Computed values

At the DFT (PBEsol) level, the orthorhombic CaPtAl (010) surface (space group Pbcm, No. 57) (film 7.5 angstroms in thickness) shows a work function Φ of 3.38 eV.